Computed values

| compound | symmetry | functional | remark | result |
|---|---|---|---|---|
| hexagonal SiSe2 | P6322, No. 182 | PBEsol0 | - | volume of the unit cell 391.9 Å³; number of atoms in the cell 12 |
| orthorhombic Zr3Hf2TiGe2Si | Amm2, No. 38 | PET-OMat-S (machine-learned potential) | - | unit-cell volume (18 atoms) 345.9 Å³ |
| Cd6HgSe3Te4 | R3m | DFT-PBEsol | - | volume of the conventional unit cell (hexagonal axes) 1326 Å³; number of formula units Z 3 |
| AuSeO4 | I-4 | DFT-PBEsol | - | volume of the unit cell 177.7 Å³; number of atoms in the cell 12; volume per atom 14.81 Å³ |
| tetragonal Ga2Te5 | I4/m, No. 87 | DFT (LDA) | - | cell volume V 419.3 Å³; number of formula units Z 2; volume per atom 29.95 Å³ |
| triclinic K2BaSnO4 | P-1, No. 2 | MACE-MPA-0 (machine-learned potential) | - | volume of the unit cell 145.3 Å³; number of atoms in the cell 8; volume per atom 18.17 Å³ |
| orthorhombic CsCuS | Cmcm, No. 63 | WC | - | unit cell volume 433.2 Å³; number of atoms in the cell 12 |
| Co3MoTeO8 | P21212 | r2SCAN+U+rVV10 | - | unit-cell volume 319.5 Å³; number of atoms in the cell 26; volume per atom 12.29 Å³ |
| cubic CrAl | Pm-3m, No. 221 | LAK | not the ground state | cell volume V 28.56 Å³; number of formula units Z 1; volume per atom 14.28 Å³ |
| rhombohedral NiF2 | R-3m, No. 166 | r2SCAN+rVV10 | - | cell volume (hexagonal axes) 100.3 Å³; number of atoms in the cell 9 |
| orthorhombic HfPdSi | Pnma, No. 62 | DFT-PBEsol | - | unit-cell volume 188.8 Å³; number of atoms in the cell 12; volume per atom 15.73 Å³ |
| monoclinic Ba3Au2P4 | C2/m, No. 12 | optPBE-vdW | - | conventional cell volume (Z = 2) 463.5 Å³ |
| cubic KAgVF6 | F-43m, No. 216 | PET-OMat-S (machine-learned potential) | - | cell volume V 643.5 Å³; number of atoms in the cell 36 |
| SnSi3O8 | P2/m | MACE-MPA-0+D3(BJ) (machine-learned potential) | - | unit cell volume 107.7 Å³; number of formula units Z 1 |
| K5LiSbAs | R3m | WC | - | cell volume (hexagonal axes, 24 atoms) 834.4 Å³ |
| monoclinic SnVO2 | Pc, No. 7 | r2SCAN+U+rVV10 | - | cell volume 919.0 Å³; number of atoms in the cell 64; volume per atom 14.36 Å³ |